DFT results

Within r2SCAN, Ba₅In₂As (No. 140) is found to have a unit-cell volume (32 atoms) of 1320 Å³. Rh₃In₂S₂ shandite was studied in PET-OMAD-S (machine-learned potential), where its unit-cell volume (hexagonal axes, Z = 3) equals 365.2 Å³. Hf₃TaMn₄ (No. 123) was studied in PET-OMat-S (machine-learned potential), where its unit-cell volume (Z = 1) equals 123.5 Å³. Within r2SCAN, HfZr₃SiC₂ (No. 63) is found to have a unit-cell volume of 448.0 Å³, a number of formula units Z of 4 and a volume per atom of 16.00 Å³. Within r2SCAN+rVV10, Ca₃AsP (No. 14) is found to have a unit-cell volume (Z = 4) of 527.2 Å³. zinc-blende SiGe (No. 216) was studied in LDA, where its unit-cell volume equals 168.8 Å³ and its number of formula units Z equals 4. Ag₂As₂S₃Te₂Se (No. 8) was studied in PBE, where its unit-cell volume equals 578.6 Å³, its number of formula units Z equals 2 and its volume per atom equals 28.93 Å³. Within r2SCAN, V₂FePd₅ (No. 139) (remark: doubtful) is found to have a unit-cell volume (16 atoms) of 231.1 Å³. Ti₂Hf₅C₇ (No. 160) was studied in PBEsol, where its unit-cell volume (hexagonal axes, Z = 3) equals 615.2 Å³ and its volume per atom equals 14.65 Å³. Within PBEsol, TiNbCo4Al2 (P4/mmm) is found to have a unit-cell volume (8 atoms) of 98.99 Å³. Within LDA, aluminum orthovanadate (No. 13) is found to have a unit-cell volume of 106.8 Å³ and a number of atoms in the cell of 12. Within HSE06, HfRuGe (No. 62) is found to have a unit-cell volume of 196.9 Å³ and a number of atoms in the cell of 12. WP2 (P63/mmc) was studied in PBE, where its unit-cell volume equals 100.7 Å³ and its number of atoms in the cell equals 6. Ho14Si3As13 (P-3m1) was studied in r2SCAN, where its unit-cell volume (60 atoms) equals 1408 Å³ and its volume per atom equals 23.46 Å³. Within rVV10, HfVS₄ (No. 164) is found to have a unit-cell volume (6 atoms) of 122.4 Å³ and a volume per atom of 20.40 Å³. Within r2SCAN, Cu₂NiSn (No. 123) is found to have a unit-cell volume (Z = 1) of 53.76 Å³ and a volume per atom of 13.44 Å³.